Calculated properties

* CoSe (F-43m): r²SCAN+rVV10 volume of the unit cell (Z = 4) 165.4 Å³
* CeMgNi4 (F-43m): r²SCAN+rVV10 volume of the unit cell 333.6 Å³, number of formula units Z 4
* monoclinic MgCuAl4 (C2/m, monoclinic): DFT-r2SCAN volume of the unit cell 191.9 Å³, number of formula units Z 2
* Heusler Ba2HgPb: DFT-r2SCAN volume of the unit cell 612.3 Å³, number of atoms in the cell 16
* face-centered cubic Au: r²SCAN+SOC volume of the unit cell 69.48 Å³, number of atoms in the cell 4
* orthorhombic SrSi6N8 (Imm2, orthorhombic): DFT-r2SCAN volume of the unit cell (Z = 2) 352.2 Å³
* Sr2CaO2ClBr (I4mm): MS1 volume of the unit cell (Z = 2) 306.3 Å³, volume per atom 21.88 Å³
* Cr3SCl7 (P3m1): r²SCAN+rVV10 volume of the unit cell (Z = 1) 234.4 Å³, volume per atom 21.31 Å³